With r2SCAN + SOC, we obtain for hexagonal Mn$_2$Ge (space group P$\bar{6}$2m, #189) a magnetic anisotropy energy density of 0.12 MJ/m³, a MAE of 0.016 meV per magnetic atom, a μ₀H_K of 0.18 T, a magnetic hardness parameter of 0.23, an upper bound on (BH)_max of 222 kJ/m³ and a μ₀M_spin of 1.72 T.
Calculations on orthorhombic Sr$_2$MnN$_3$ (space group Cmce, #64) (temperature: 600 K) with r2SCAN meta-GGA yield a cubic anharmonicity of the forces at classical thermal amplitudes as a percentage of the harmonic term of 22, a percentage of the inverse lifetime of heat-carrying phonons due to four-phonon collisions of 15 and a coherences' conductivity κ$_C$ as a percentage of total lattice thermal conductivity of 22.